Calculated properties

compound  space group  system  theory  result
monoclinic Hg2CdS3 (010) surface  Cc, no. 9  12.4 Å slab  PBEsol+D3(BJ)  surface ionization energy 5.6 eV
tetragonal CdCe2N2Se2 (104) surface  P42/nmc, no. 137  -  DFT (r2SCAN)  surface ionization energy 4.7 eV
hexagonal MoSi2 (10-10) surface  -  2 Si termination above Si, from the bulk band edges  DFT (r2SCAN)  surface ionization energy 4.4 eV
monoclinic C8HN4O2Rb (001) surface  P21/c, no. 14  N termination above C, from the bulk band edges  r²SCAN+rVV10  surface ionization energy 6.7 eV
hexagonal MoWS4 (0001) surface  P-6m2, no. 187  S termination above Mo, from the bulk band edges  r²SCAN+rVV10  surface ionization energy 5.4 eV
orthorhombic K2SrCuN6O12 (001) surface  Fmmm, no. 69  N termination above 2 O, from the bulk band edges  DFT (r2SCAN)  surface ionization energy 5.2 eV
trigonal Zn2MgSe2S (11-20) surface  P3m1, no. 156  -  DFT (r2SCAN)  surface ionization energy 6.1 eV
monoclinic ScSr2SbO6 (10-1) surface  -  O termination above O and O, from the bulk band edges  DFT (r2SCAN)  surface ionization energy 6.7 eV
ZnSiS3  C2221  (110) surface  r²SCAN+rVV10  surface ionization energy 6.6 eV
Zn4STe3  I-42m  (100) surface, 11.8 Å film  DFT (PBEsol)  surface ionization energy 4.9 eV
monoclinic Mg3Te2Se (010) surface  Cc, no. 9  Mg termination above Te, from the bulk band edges  r²SCAN+rVV10  surface ionization energy 6.2 eV
monoclinic Co2Na7RbO6 (001) surface  C2/m, no. 12  a half-occupied layer of Rb termination above NaO, from the bulk band edges  r²SCAN+U  surface ionization energy 2.3 eV
monoclinic SnAg2BaS2Se2 (100) surface  C2, no. 5  8.2 Å slab  r²SCAN+SOC  surface ionization energy 5.4 eV
Sr3CaO4  Cmmm  (221) surface, ending in SrCaO2 over Sr2O2, from the bulk band edges  hybrid DFT (HSE06)  surface ionization energy 4.7 eV
tetragonal BiCaS2F (100) surface  P4/nmm, no. 129  BiCaS2F termination above BiCaS2F, from the bulk band edges  r²SCAN+rVV10  surface ionization energy 4.9 eV
orthorhombic PdK2As2 (010) surface  Cmcm, no. 63  K termination above 2 As, from the bulk band edges  r²SCAN+rVV10  surface ionization energy 1.9 eV
Ba3Ti2S7  I4/mmm  (101) surface, ending in half a plane of S over TiS, S and Ba, from the bulk band edges  DFT (r2SCAN)  surface ionization energy 5.4 eV
ZnAlPS  R3m  (11-20) surface  DFT (PBEsol)  surface ionization energy 5.8 eV
monoclinic BaGe2F6 (11-1) surface  C2/c, no. 15  F termination above Ge (out of GeF), F (out of GeF), F and Ge, from the bulk band edges  hybrid DFT (HSE06)  surface ionization energy 7.5 eV
Rb2O  -  (10-10) surface slab, ~14 Å thick, outermost Rb replaced by Na  DFT (r2SCAN)  ionization potential 2.9 eV
monoclinic PdCuKSe5 (001) surface  P21/m, no. 11  -  DFT (r2SCAN)  surface ionization energy 3.8 eV
orthorhombic GaCdSbS (010) surface  Pmn21, no. 31  -  r²SCAN+rVV10  surface ionization energy 4.6 eV
monoclinic Ag3P11 (11-1) surface  Cm, no. 8  a half-occupied layer of Ag termination above AgP, from the bulk band edges  DFT (r2SCAN)  surface ionization energy 4.9 eV
serrabrancaite (MnPO4·H2O)  -  (001) surface plane, a half-occupied layer of Mn termination above O, from the bulk band edges  hybrid DFT (HSE06)  surface ionization energy 8.5 eV